Simulation summary

Compound  Space group  Case  Method  Remark  Result  lab value
BaCu6As2  P4/mmm  -  optB88-vdW  -  DOS within ~0.2 eV of E_F 0.301 states/eV per atom  -
LaMnAl4  Pmma  -  r²SCAN  -  stiffness matrix element C11 144 GPa; stiffness matrix element C12 53.9 GPa; stiffness matrix element C13 30.6 GPa; stiffness matrix element C22 140 GPa; stiffness matrix element C23 36.3 GPa; stiffness matrix element C33 129 GPa  -
Rb2ReBr2Cl4  I4/mmm  -  HSE  -  calculated direct gap E_g^dir 3.03 eV  -
PdSiSe  Pca21  -  r2SCAN+rVV10  -  bulk modulus K 121 GPa  -
MgInGaSnP4  I-4  bands: hse06, direction: fastest, kelvin: 300, field: 100, length: 50, height: 0.49  ensemble Monte Carlo (on r2SCAN's valleys corrected by HSE06, with an input set by hand)  with an input chosen by hand  electron v_d,max 2.05 10⁷ cm/s; field strength at which the electron drift velocity rises to 90% of its maximum 14 kV/cm; field E_p at the maximum of the electron velocity-field characteristic 20 kV/cm; drop in electron drift velocity from its peak to its value at twice the peak field 29 %; electron drift velocity v_d at E = 100 kV/cm 0.91 10⁷ cm/s; average electron energy at 100 kV/cm 0.634 eV  -
K2MnH6  Fm-3m  (110) surface, 5.7 Å film  DFT-LDA  doubtful: it includes the strain energy of another functional's geometry  surface energy 0.25 J/m^2  -
Na2Pd(NO2)4  Pna21  -  r²SCAN  -  first-neighbor distance r(N–O) 1.23 angstrom; first-neighbor distance r(Pd–N) 2.03 angstrom; first-neighbor distance r(Na–O) 2.38 angstrom  -
Hf2Co3Ir  R-3m  -  r²SCAN  -  volume magnetization μ_0M 0.54 T; spin polarization at the Fermi level -37 %  -
zinc-blende InAs  -  -  vdW-DF2  -  lattice parameter along the a axis 6.375 angstrom  a = 6.058 Å (zincblende, ambient conditions)
TaNb2Mo2  Cmcm  -  r²SCAN  -  stiffness matrix element C44 103 GPa; stiffness matrix element C55 30.9 GPa; stiffness matrix element C66 52.3 GPa  -
BaAg2SiSe2S2  C2  -  r2SCAN+rVV10  -  mean Ag Bader volume 21.6 Å³; mean Ba Bader volume 26.4 Å³; mean Si Bader volume 6.8 Å³; mean Se Bader volume 30.8 Å³; mean S Bader volume 27.8 Å³  -
ZrAl8C7  R-3m  -  r²SCAN  -  bulk modulus K 179 GPa  -
Y2MnSn2  C2/m  Mössbauer hyperfine parameters of 119Sn  r²SCAN  -  ⟨δ⟩ relative to CaSnO3 or SnO2 1.77 mm/s  -
MnFeN2  P-4m2  -  r²SCAN  -  G 52 GPa; elastic modulus 141 GPa  -
Ba4InI2Br  P2/m  -  r2SCAN+rVV10  -  average interband ε₂ between 800 and 2500 nm 13  -
Y2Rh5AgB2  P4/mbm  -  r²SCAN  -  unscreened plasma frequency 4.10 eV; root-mean-square Fermi velocity 4.74 ×10⁵ m/s; ρ_0λ product 14.4 ×10⁻¹⁶ Ω m²; minimum plasma frequency 2.85 eV; ω_p,max 5.84 eV; ρ_0λ along the best axis 7.01 ×10⁻¹⁶ Ω m²  -
Y2Sc3  I4/mmm  -  r²SCAN  -  d ln M/d ln V 0.61; B 45.5 GPa  -
Bi2O3  P1  -  r2SCAN shifted to the HSE06 gap  -  calculated absorption onset relative to the band gap 0.04 eV; direct absorption edge (α = 10 μm⁻¹) 3.27 eV; direct absorption coefficient at 589 nm 0.00 per μm; ideal solar cell efficiency for a 0.5 μm thick absorber with direct absorption only 8.7 %  -
Bi3AsS6  Cmc21  -  HSE06 + spin-orbit coupling  -  900 K intrinsic carrier concentration 1.1e+17 cm^-3  -
PdCu2Au9  P4/mmm  -  r²SCAN  -  Re ε_r at 633 nm wavelength -8.4; absorptive part ε_2 of the complex permittivity for 633 nm light 8.6  -
NaNpTe2O8  P-1  -  r²SCAN  -  first-neighbor distance r(Np–O) 1.81 angstrom; first-neighbor distance r(Te–O) 1.87 angstrom; first-neighbor distance r(Na–O) 2.33 angstrom  -
BeAl2Ge2As4  C2  -  r2SCAN+rVV10  -  volume 21.4 Å^3/atom  -
Ca3Mg2Zn7  R-3m  -  r²SCAN  -  perceptual lightness L* 88; colour parameter a* -2; yellowness (b*) 5; C* 6  -
ZrAlSb2  Amm2  -  r²SCAN  -  Al quadrupolar coupling constant C_Q (absolute value) 7.91 MHz; highest Al NQR frequency 2.10 MHz  -
Sr3PtGa10O20  C2/m  -  r²SCAN  -  bulk modulus K 107 GPa  -
δ-NbN(100) deposited on cubic CaO(100)  -  -  r2SCAN+rVV10  -  closest atomic contact across the interface 2.28 angstrom; interfacial dipole energy 1.53 eV  -
WMoS4  Cmm2  Re-for-W substitution, in the growth that favours it most  r2SCAN+rVV10 with HSE06 band edges  further charges may be stable  formation energy (charge +1, Fermi level at VBM) -0.07 eV; formation energy (charge 0, Fermi level at VBM) 1.18 eV; formation energy (charge -1, Fermi level at VBM) 2.38 eV  -
Al2O3  Pbcn  C on O's site, site 8d at 0.15 0.39 0.4  r2SCAN with HSE06 band edges  -  zero-phonon line energy E_ZPL for capture of an electron by the defect with charge +1 4.02 eV; d_FC (electron capture, initial charge state +1) 1.59 eV; mean phonon energy ħω for electron capture at q = +1 91 meV; classical nonradiative multiphonon (NMP) barrier for electron capture in charge state +1 0.93 eV; luminescence band maximum for radiative capture of an electron by the defect with charge +1 2.43 eV; spectral width of the emission at T = 300 K (e⁻ capture, initial q = +1) 0.92 eV  -
MnAu3Ga  P21/m  no spin  r²SCAN  -  DOS within ~0.2 eV of E_F 1.147 states/eV per atom  -
Y2PS  R-3m  -  r²SCAN  -  electron-phonon resistivity at 300 K 15.0 μΩ·cm  -
Ba3La2YTe6  C2/m  -  r2SCAN+rVV10  -  stiffness matrix element C46 18.9 GPa  -
Rh2PtSn2  Cmc21  -  r²SCAN  -  perceptual lightness L* 76; colour parameter a* 2; yellowness (b*) 3; C* 4  -